Computed values

Crystal; Theory; Remark; Zone-center LO phonon frequency [cm^-1]
ilmenite cobalt titanate; RPBE; the highest of several in any direction; 663